First-principles data

We ran r2SCAN+SOC on Nb2CoPt5 (#38) and found that its orbital contribution to the Co magnetic moment with spins oriented along the a axis is 0.063 Bohr magnetons.
When HfMn2SiC (#63) is calculated with r2SCAN+SOC, the orbital contribution to the Hf magnetic moment with spins oriented along the a axis is -0.002 Bohr magnetons.
When Zr2CoPdCu2In2 (#115) is calculated with r2SCAN+SOC, the orbital contribution to the Zr magnetic moment with spins oriented along the a axis is 0.000 Bohr magnetons, the orbital contribution to the Co magnetic moment with spins oriented along the a axis is 0.067 Bohr magnetons, the orbital magnetic moment of zirconium with spins along c is -0.002 Bohr magnetons and the orbital magnetic moment of cobalt with spins along c is 0.064 Bohr magnetons.
We ran r2SCAN+SOC on NbFe2B (#63) and found that its orbital contribution to the Nb magnetic moment with spins oriented along the a axis is -0.005 Bohr magnetons and its orbital magnetic moment of niobium with spins along c is 0.000 Bohr magnetons.
We ran r2SCAN+SOC on TiMn2AlC2 (#194) and found that its orbital magnetic moment of titanium with spins along c is -0.007 Bohr magnetons.
When VCrC (#156) is calculated with r2SCAN+SOC, the V orbital moment for magnetization along [1 2 −3] is 0.000 Bohr magnetons and the Cr orbital moment for magnetization along [1 2 −3] is -0.003 Bohr magnetons.
We ran r2SCAN+SOC on Hf4CoRu3 (#47) and found that its orbital moment μ_L of Co for b-axis magnetisation is 0.066 Bohr magnetons and its orbital magnetic moment of cobalt with spins along c is 0.065 Bohr magnetons.
When Na2VBr4 (#65) is calculated with r2SCAN+SOC, the orbital contribution to the V magnetic moment with spins oriented along the a axis is -0.006 Bohr magnetons and the orbital magnetic moment of vanadium with spins along c is -0.007 Bohr magnetons.
We ran r2SCAN+SOC on La2Co2Rh3B4 (#69) and found that its orbital contribution to the Co magnetic moment with spins oriented along the a axis is 0.004 Bohr magnetons and its orbital magnetic moment of cobalt with spins along c is 0.006 Bohr magnetons.
We ran r2SCAN+SOC on Zr2CoIr (Amm2) and found that its orbital magnetic moment of cobalt with spins along c is 0.064 Bohr magnetons and its orbital magnetic moment of iridium with spins along c is 0.023 Bohr magnetons.
When NiMnS3 (#148) is calculated with r2SCAN+SOC, the orbital magnetic moment of nickel with spins along c is 0.063 Bohr magnetons and the orbital contribution to the Ni magnetic moment with spins oriented along the a axis is 0.067 Bohr magnetons.
When Sr2Pb2CuFeO6 (#26) is calculated with r2SCAN+SOC, the orbital magnetic moment of iron with spins along c is 0.016 Bohr magnetons.
When Hf3FeC (Cmcm) is calculated with r2SCAN+SOC, the orbital moment μ_L of Fe for b-axis magnetisation is 0.043 Bohr magnetons and the orbital magnetic moment of iron with spins along c is 0.052 Bohr magnetons.
We ran r2SCAN+SOC on Sc2ZrTiO (P4/mmm) and found that its orbital contribution to the Zr magnetic moment with spins oriented along the a axis is -0.007 Bohr magnetons.
We ran r2SCAN+SOC on KCa3RhO6 (#167) and found that its orbital magnetic moment of rhodium with spins along c is 0.001 Bohr magnetons, its orbital magnetic moment of oxygen with spins along c is 0.004 Bohr magnetons, its orbital contribution to the Rh magnetic moment with spins oriented along the a axis is 0.116 Bohr magnetons and its orbital contribution to the O magnetic moment with spins oriented along the a axis is 0.009 Bohr magnetons.
We ran r2SCAN+SOC on Fe4Ni2GeSi (#115) and found that its orbital magnetic moment of nickel with spins along c is 0.027 Bohr magnetons and its orbital contribution to the Ni magnetic moment with spins oriented along the a axis is 0.027 Bohr magnetons.